With PET-MAD-S 1.6 (machine-learned potential), we obtain for marcasite-type FeSe2 in No. 58 a unit-cell volume of 99.24 Å³ and a number of atoms in the cell of 6. With r2SCAN+U, we obtain for CoPO4 in Pnma a unit-cell volume (24 atoms) of 267.8 Å³. Calculations on Ba3Sr3ZrO8 (barium strontium zirconium oxide) in No. 12 with r2SCAN meta-GGA yield a unit-cell volume of 576.8 Å³ and a number of formula units Z of 2. With r2SCAN meta-GGA, we obtain for La3Pd2 in C2/m a unit-cell volume (Z = 4) of 573.6 Å³. Calculations on Sn2GeSi in No. 12 with DFT (PBEsol) yield a unit-cell volume of 438.2 Å³ and a number of formula units Z of 4. With DFT (PBE), we obtain for PbLi2Sb2O7 in No. 139 a unit-cell volume of 297.3 Å³ and a number of formula units Z of 2. With r2SCAN meta-GGA, we obtain for Fe6CoSi in P4/mmm a unit-cell volume of 91.28 Å³ and a number of atoms in the cell of 8. Calculations on GaAlVF6 in P312 with r2SCAN+U yield a unit-cell volume of 132.1 Å³ and a number of formula units Z of 1. With DFT (PBEsol), we obtain for InScN2 (indium scandium nitride) in No. 156 a unit-cell volume of 58.79 Å³ and a number of formula units Z of 1. Calculations on Yb3ScO6 (ytterbium scandium oxide) in No. 148 with r2SCAN meta-GGA yield a unit-cell volume (hexagonal axes, 60 atoms) of 810.6 Å³. Calculations on CsSbAs2O6 in No. 164 with r2SCAN+rVV10 yield a unit-cell volume of 200.9 Å³ and a number of atoms in the cell of 10. Calculations on HfAg2SO6 in No. 225 with HSE06 hybrid DFT yield a unit-cell volume of 414.5 Å³, a number of formula units Z of 4 and a volume per atom of 10.36 Å³. Calculations on ZnBe2N2 (zinc beryllium nitride) in No. 71 with BEEF-vdW yield a unit-cell volume (30 atoms) of 276.3 Å³ and a volume per atom of 9.210 Å³. Calculations on Lu2RhAl4Si2 in I4/mmm with r2SCAN meta-GGA yield a unit-cell volume (18 atoms) of 322.0 Å³. With DFT (PBEsol), we obtain for CdSbSe2Cl in No. 12 a unit-cell volume (Z = 4) of 514.4 Å³. With r2SCAN+SOC, we obtain for AgCu2Al4 intermetallic in No. 166 a unit-cell volume (hexagonal axes) of 347.7 Å³, a number of atoms in the cell of 21 and a volume per atom of 16.56 Å³.